Simulation summary

ZrVRh$_6$ in P4/mmm, tetragonal; DFT-r2SCAN; ω$_p$: 5.44 eV; rms electron group velocity at E$_F$: 5.18 ×10⁵ m/s; interconnect figure of merit ρλ: 9.22 ×10⁻¹⁶ Ω m²; ħω_p,min: 4.89 eV; ω$_p$,max: 5.70 eV; product of bulk resistivity and mean free path (ρ$_{0λ}$) along the optimal axis: 8.40 ×10⁻¹⁶ Ω m²
(0001) Cs$_2$NaPt$_3$RhTe$_6$ surface in R$\bar{3}$m, rhombohedral; r²SCAN+rVV10; surface energy per unit area: 0.33 J/m^2
(211) Hg$_2$GeSiSb$_4$ surface in I$\bar{4}$, tetragonal; r²SCAN+rVV10; surface energy per unit area: 0.55 J/m^2
BaLaMnSe$_4$ in Cmcm, orthorhombic; r²SCAN+rVV10; heat of formation: -1.73 eV per atom
scheelite-type CaMoO$_4$ in I4$_1$/a, tetragonal; DFT-r2SCAN; bulk modulus: 84 GPa [experiment: bulk modulus 83 GPa]
TlInGeF$_6$ in P3m1, trigonal; DFT-HSE06; calculated direct band gap: 4.76 eV; calculated E$_g$^SOC: 4.39 eV; calculated smallest same-k valence-to-conduction gap with SOC: 4.49 eV
LaCuTeS in P21/c, electrons; r²SCAN+SOC (remark: The undoped crystal's own electrons and holes change the coefficient by 10 μV/K or more up to 10¹⁸ per cm³ at 600 K and up to 10¹⁹ at 900 K, and the second set's often at heavier doping and lower temperature too. Those values hang on the gap, and on giving electrons and holes the same relaxation time. r2SCAN usually makes a gap too narrow. HSE06 gives these bands a gap of 0.87 eV); Seebeck coefficient α for a doping density of 1e+18/cm³ at 600 K: -488 μV/K; Seebeck coefficient α for a doping density of 1e+19/cm³ at 600 K: -330 μV/K; Seebeck coefficient α for a doping density of 1e+20/cm³ at 600 K: -153 μV/K; Seebeck coefficient α for a doping density of 1e+21/cm³ at 600 K: -42 μV/K
stannite-type Cu$_2$ZnSnS$_4$, N-for-S substitution; r²SCAN with HSE06 band edges (remark: further charges may be stable); unpaired electron count at charge 0: 1; unpaired electron count at charge -1: 0.00
Rb$_3$NbO$_4$ in I$\bar{4}$2m, tetragonal; mBJ; electron effective mass m*: 3.04 m0
Pd$_2$B in Pnnm, orthorhombic; DFT-r2SCAN; unscreened plasma frequency: 5.8 eV; ⟨v_F²⟩^(1/2): 0.79 ×10⁶ m/s; DOS at E$_F$ summed over both spin channels: 0.27 per eV per atom; electron-phonon interaction constant λ$_{el}$-ph: 0.33; transport electron-phonon coupling constant: 0.35; phonon energy at 50% of the integrated transport EPC strength λ$_{tr}$: 11 meV
Nd3NiGa10 in Pmmm; DFT-r2SCAN; shortest Ga–Ga distance: 2.41 Å; d$_{NN}$(Ni–Ga): 2.48 Å; d$_{NN}$(Nd–Ga): 3.16 Å
(010) NO$_2$ surface in Pnma, orthorhombic; r²SCAN+rVV10; surface energy per unit area: 0.20 J/m^2
Ta$_6$Mo in R$\bar{3}$m, rhombohedral; DFT-r2SCAN; Bader volume averaged over Ta sites: 17.5 Å^3; Bader volume averaged over Mo sites: 18.7 Å^3
Rh$_5$PtIn$_6$ in Cmmm, orthorhombic; DFT-r2SCAN; stiffness matrix element C$_{11}$: 249 GPa; stiffness matrix element C$_{12}$: 114 GPa; stiffness matrix element C$_{13}$: 149 GPa; stiffness matrix element C$_{22}$: 248 GPa; stiffness matrix element C$_{23}$: 149 GPa; stiffness matrix element C$_{33}$: 207 GPa
Sn3Se2S2 in C2/m; r²SCAN+rVV10; number of electrons in occupied 5s states per Sn atom: 1.6; band center ε_5s − E$_{VBM}$ of occupied Sn states: -5.97 eV; number of electrons in occupied 5p states per Sn atom: 1.8; number of electrons in occupied 4p states per Se atom: 4.5; band center ε_4p − E$_{VBM}$ of occupied Se states: -2.51 eV; number of electrons in occupied 3p states per S atom: 4.6
PbCrVO5 in C2/c; r²SCAN+U shifted to the HSE06 gap; direct-transition absorption onset at α = 1 × 10⁴ cm⁻¹: 3.09 eV; calculated onset energy in excess of the band gap E$_g$: 0.48 eV; direct-transition absorption onset at α = 10 × 10⁴ cm⁻¹: 3.48 eV; direct optical absorption coefficient α at λ = 589 nm: 0.00 per μm; maximum theoretical PV efficiency for a 0.5-micrometer-thick absorber (direct absorption only): 3.1 %
Cd$_2$ZnSe$_3$ in Imm2, orthorhombic, Li-for-Zn substitution, at the allowed chemical potentials that minimize its formation energy; r²SCAN+rVV10 with HSE06 band edges (remark: further charges may be stable); formation energy at the VBM for charge state +1: 1.39 eV; formation energy at the VBM for charge state 0: 1.01 eV; formation energy at the VBM for charge state -1: 1.12 eV
TiRuRhAl in F$\bar{4}$3m, cubic, mobile holes (h⁺); r²SCAN+SOC (remark: The undoped crystal's own electrons and holes change the coefficient by 10 μV/K or more up to 10¹⁹ per cm³ at 300 K, up to 10²⁰ at 600 K and up to 10²⁰ at 900 K, and the second set's often at heavier doping and lower temperature too. Those values, of which some even have their sign reversed, hang on the gap, and on giving electrons and holes the same relaxation time. HSE06 gives these bands a gap of 0.45 eV); Seebeck coefficient α for a doping density of 1e+18/cm³ at 900 K: 1 μV/K; Seebeck coefficient α for a doping density of 1e+19/cm³ at 900 K: 8 μV/K; Seebeck coefficient α for a doping density of 1e+20/cm³ at 900 K: 67 μV/K; Seebeck coefficient α for a doping density of 1e+21/cm³ at 900 K: 80 μV/K
scheelite-type SrMoO$_4$, neutral missing Mo atom, Mo-rich limit; DFT-r2SCAN; formation energy: 12.76 eV
Ta2Al in P-62m; DFT-HSE06; calculated E$_{gap}$: 0.00 eV [experiment: Ta2Al (P42/mnm): band gap 0 eV (metallic, no gap)]
Ca$_4$Bi$_2$N in I4/mmm, tetragonal; r²SCAN+rVV10; Ca 3d contribution to N(E$_F$) in states per eV per Ca atom: 0.16; Bi 6s contribution to N(E$_F$) in states per eV per Bi atom: 0.004; Bi 6p contribution to N(E$_F$) in states per eV per Bi atom: 0.85; N 2p contribution to N(E$_F$) in states per eV per N atom: 0.44
amorphous zinc indium silicon oxide (In/(Zn+In+Si) = 0.33, Si/(Zn+In+Si) = 0.15); r²SCAN+rVV10 (remark: a learned potential made the glass); ε$_∞$: 3.89; static permittivity ε$_s$: 13.7
Ca10CuAg in I4/mmm; SOGGA11; average DOS within approximately ±0.4 eV of the Fermi level: 1.070 states/eV per atom
Ba2 Cu3 O6 Tm1 in P4/mmm, (101)-oriented surface, CuO-terminated, with Ba beneath; DFT-r2SCAN (remark: 4f levels left out); directionally averaged tensile surface stress: 0.8 N/m